formula; symmetry; functional; magnetic moment per atom [μB/atom]
BLuRu6Ta; F-43m; r2SCAN; 0.00